Computed values

Compound; Space group; Method; Result
K3Ga3As4; Pnna; r²SCAN+rVV10; "mean Bader basin volume (K) 22.4 Å³; mean Bader basin volume (Ga) 16.6 Å³; mean Bader basin volume (As) 36.0 Å³"
LaRu2AsN; Cmcm; r²SCAN; "mean Bader basin volume (La) 19.4 Å³; mean Bader basin volume (Ru) 16.6 Å³; mean Bader basin volume (As) 16.8 Å³; mean Bader basin volume (N) 11.5 Å³"
orthorhombic Y5RuSb2; Pnma; r²SCAN+rVV10; "mean Bader basin volume (Y) 18.6 Å³; mean Bader basin volume (Ru) 38.1 Å³; mean Bader basin volume (Sb) 40.9 Å³"
tetragonal Y2RuAg; P4/mmm; r²SCAN; "mean Bader basin volume (Y) 15.6 Å³; mean Bader basin volume (Ru) 28.7 Å³; mean Bader basin volume (Ag) 25.9 Å³"
tetragonal ScZr2Pd2; P4/mbm; r²SCAN; "mean Bader basin volume (Sc) 14.7 Å³; mean Bader basin volume (Zr) 16.6 Å³; mean Bader basin volume (Pd) 25.6 Å³"
hexagonal La2CuAgSi2; P-6m2; r²SCAN; "mean Bader basin volume (La) 22.5 Å³; mean Bader basin volume (Cu) 18.3 Å³; mean Bader basin volume (Ag) 22.5 Å³; mean Bader basin volume (Si) 25.1 Å³"
orthorhombic Mg2In; Immm; r²SCAN; "mean Bader basin volume (Mg) 10.1 Å³; mean Bader basin volume (In) 47.6 Å³"
FeRh5; C2/m; r²SCAN; "mean Bader basin volume (Fe) 10.1 Å³; mean Bader basin volume (Rh) 14.2 Å³"
hexagonal Sc3Rh2PdGa3; P-62m; r²SCAN; "mean Bader basin volume (Sc) 10.8 Å³; mean Bader basin volume (Rh) 23.6 Å³; mean Bader basin volume (Pd) 20.7 Å³; mean Bader basin volume (Ga) 17.1 Å³"
trigonal LiMgIrCl6; P-31c; r²SCAN; "mean Bader basin volume (Li) 4.1 Å³; mean Bader basin volume (Mg) 5.4 Å³; mean Bader basin volume (Ir) 14.9 Å³; mean Bader basin volume (Cl) 27.6 Å³"
monoclinic BaTi2O5; C2; r²SCAN; "mean Bader basin volume (Ba) 21.9 Å³; mean Bader basin volume (Ti) 7.1 Å³; mean Bader basin volume (O) 13.2 Å³"
monoclinic Y6AgAl3; P21/m; r²SCAN; "mean Bader basin volume (Y) 19.6 Å³; mean Bader basin volume (Ag) 34.8 Å³; mean Bader basin volume (Al) 34.0 Å³"
triclinic Sr2CrN3; P-1; r²SCAN; "mean Bader basin volume (Sr) 17.3 Å³; mean Bader basin volume (Cr) 8.3 Å³; mean Bader basin volume (N) 16.8 Å³"
orthorhombic TlLuBeS3; Cmcm; r²SCAN; "mean Bader basin volume (Tl) 30.6 Å³; mean Bader basin volume (Lu) 13.4 Å³; mean Bader basin volume (Be) 2.2 Å³; mean Bader basin volume (S) 30.6 Å³"
hexagonal Rb2TiSi3O9; P63/m; r²SCAN; "mean Bader basin volume (Rb) 24.7 Å³; mean Bader basin volume (Ti) 6.7 Å³; mean Bader basin volume (Si) 2.8 Å³; mean Bader basin volume (O) 15.7 Å³"
cubic MgZrAgZn; F-43m; r²SCAN; "mean Bader basin volume (Mg) 6.0 Å³; mean Bader basin volume (Zr) 16.4 Å³; mean Bader basin volume (Ag) 27.2 Å³; mean Bader basin volume (Zn) 23.3 Å³"
rhombohedral Cu3VTe3S; R3m; r²SCAN; "mean Bader basin volume (Cu) 15.5 Å³; mean Bader basin volume (V) 11.0 Å³; mean Bader basin volume (Te) 36.3 Å³; mean Bader basin volume (S) 26.7 Å³"
YAu2Al; P63/mmc; r²SCAN; "mean Bader basin volume (Y) 14.9 Å³; mean Bader basin volume (Au) 27.3 Å³; mean Bader basin volume (Al) 10.7 Å³"
BaTe4O9; C2/c; r²SCAN; "mean Bader basin volume (Ba) 24.7 Å³; mean Bader basin volume (Te) 18.8 Å³; mean Bader basin volume (O) 15.6 Å³"
Sr6Ir2In; Immm; r²SCAN; "mean Bader basin volume (Sr) 24.9 Å³; mean Bader basin volume (Ir) 40.3 Å³; mean Bader basin volume (In) 63.7 Å³"
TaFe2Ir; P4/mmm; r²SCAN; "mean Bader basin volume (Ta) 12.8 Å³; mean Bader basin volume (Fe) 11.3 Å³; mean Bader basin volume (Ir) 19.1 Å³"
monoclinic Ca2AgZn; P21/m; r²SCAN; "mean Bader basin volume (Ca) 16.7 Å³; mean Bader basin volume (Ag) 38.6 Å³; mean Bader basin volume (Zn) 34.3 Å³"
monoclinic CsMgZnCl5; C2/c; r²SCAN+rVV10; "mean Bader basin volume (Cs) 36.0 Å³; mean Bader basin volume (Mg) 5.7 Å³; mean Bader basin volume (Zn) 12.6 Å³; mean Bader basin volume (Cl) 32.5 Å³"
trigonal BaAgMnCl6; P-31c; r²SCAN+U+rVV10; "mean Bader basin volume (Ag) 18.4 Å³; mean Bader basin volume (Ba) 27.8 Å³; mean Bader basin volume (Mn) 10.3 Å³; mean Bader basin volume (Cl) 29.1 Å³"
monoclinic Hf(Se2O5)(SeO4); Cc; r²SCAN; "mean Bader basin volume (Hf) 10.1 Å³; mean Bader basin volume (Se) 13.1 Å³; mean Bader basin volume (O) 16.6 Å³"
rhombohedral Ag6RhF8; R-3m; r²SCAN; "mean Bader basin volume (Ag) 17.8 Å³; mean Bader basin volume (Rh) 11.5 Å³; mean Bader basin volume (F) 11.8 Å³"
FeMo2Se4; P-1; r²SCAN; "mean Bader basin volume (Fe) 10.2 Å³; mean Bader basin volume (Mo) 13.6 Å³; mean Bader basin volume (Se) 27.1 Å³"
orthorhombic La3Pd3Zn; Cmcm; r²SCAN; "mean Bader basin volume (La) 23.8 Å³; mean Bader basin volume (Pd) 25.3 Å³; mean Bader basin volume (Zn) 19.5 Å³"
orthorhombic NbW3Mo2; Imma; r²SCAN; "mean Bader basin volume (Nb) 14.1 Å³; mean Bader basin volume (W) 16.9 Å³; mean Bader basin volume (Mo) 16.0 Å³"
orthorhombic BaPd2Si; Cmcm; r²SCAN; "mean Bader basin volume (Ba) 27.9 Å³; mean Bader basin volume (Pd) 23.2 Å³; mean Bader basin volume (Si) 16.1 Å³"
cubic CoIrGaAl; F-43m; r²SCAN; "mean Bader basin volume (Co) 12.8 Å³; mean Bader basin volume (Ir) 23.1 Å³; mean Bader basin volume (Ga) 10.6 Å³; mean Bader basin volume (Al) 4.7 Å³"
ferberite (FeWO4); -; r²SCAN+U; "mean Bader basin volume (Fe) 9.4 Å³; mean Bader basin volume (W) 8.8 Å³; mean Bader basin volume (O) 12.4 Å³"